DFT results

Calculations on AgSeO₃ (space group #11) with r2SCAN meta-GGA (remark: without LO-TO splitting) yield an ω_max(Γ) of 809 cm-1. Calculations on Ta₂VTiC₄ (space group #10) with DFT (PBEsol) (remark: without LO-TO splitting) yield an ω_max(Γ) of 739 cm-1. With r2SCAN meta-GGA, we obtain for Al₂BaTeO₆ (space group #15) (remark: without LO-TO splitting) an ω_max(Γ) of 846 cm-1. With GFN1-xTB (tight binding), we obtain for Pt₂TiSe₆ (space group #164) (under 8 GPa pressure) (remark: without LO-TO splitting) an ω_max(Γ) of 285 cm-1. Calculations on Pt₅Mg₂P₂ (space group #123) with DFT (PBEsol) (remark: without LO-TO splitting) yield an ω_max(Γ) of 517 cm-1. With r2SCAN+U, we obtain for VGaO₃ (space group #11) (remark: without LO-TO splitting) an ω_max(Γ) of 739 cm-1. Calculations on Mg₂Sb₂O₇ (space group #12) with HSE06 hybrid DFT (remark: without LO-TO splitting) yield an ω_max(Γ) of 957 cm-1. Calculations on tetragonal RuSrO₃ (space group #140) (ε_biax = -1% in the (110) plane) with PET-OMat-S (machine-learned potential) (remark: without LO-TO splitting) yield an ω_max(Γ) of 656 cm-1. Calculations on HfAg₃NaO₄ (space group #215) with DFT (PBEsol) (remark: without LO-TO splitting) yield an ω_max(Γ) of 599 cm-1. Calculations on Ba₂As₆O₁₁ (space group #1) with r2SCAN meta-GGA (remark: without LO-TO splitting) yield an ω_max(Γ) of 833 cm-1. Calculations on Al₉Ni₂Ba (space group #191) with r2SCAN meta-GGA (remark: without LO-TO splitting) yield an ω_max(Γ) of 450 cm-1. With DFT (PBEsol), we obtain for ordered Sc₀.₅Al₀.₅N (space group #160) (+3% [0001] uniaxial strain) (remark: without LO-TO splitting) an ω_max(Γ) of 660 cm-1.